C5 Si3 Ti2 (space group P3m1, no. 156) / DFT (r2SCAN) / volume of the conventional unit cell (Z = 1): 114.2 Å³
As1 Au2 O8 P1 (space group C2, no. 5) / DFT (r2SCAN) / volume of the conventional unit cell (Z = 2): 353.5 Å³
WN2 (space group Fd-3m) / DFT (r2SCAN) / volume of the conventional unit cell (Z = 8): 616.1 Å³
rutile MgF2 (space group P42/mnm) / BLYP / volume of the conventional unit cell: 69.00 Å³ / number of atoms in the cell: 6
Cd2 S1 Se1 (space group P-4m2, no. 115) / PET-OMat-S+D3(BJ) (machine-learned potential) / volume of the conventional unit cell: 107.6 Å³ / number of atoms in the cell: 4
Bi1 Na1 (space group P4/mmm, no. 123) / SevenNet-0 (machine-learned potential) / volume of the conventional unit cell (2 atoms): 58.31 Å³
wurtzite CdSe / PBE+D3(BJ) / volume of the conventional unit cell: 113.8 Å³ / number of atoms in the cell: 4
B2 CaCd (space group Pm-3m, no. 221) / DFT (PBEsol) / volume of the conventional unit cell: 53.55 Å³ / number of formula units Z: 1 / volume per atom: 26.78 Å³